When Na$_{3}$NbSe$_{4}$ [I$\bar{4}$3m] is calculated with DFT (LDA), the hole mass (harmonic mean over directions) is 0.553 m_e.
When Sr$_{2}$Al$_{2}$Si$_{2}$P$_{3}$N$_{3}$ [P1] is calculated with BLYP (remark: doubtful), the hole mass (harmonic mean over directions) is 0.692 m_e.
When Mg$_{2}$Si$_{2}$P$_{3}$Sb [C2] is calculated with AM05, the hole mass (harmonic mean over directions) is 0.287 m_e.
We ran DFT-PBEsol on Cd$_{3}$PbSeTe$_{3}$ [P3m1] and found that its hole mass (harmonic mean over directions) is 0.339 m_e.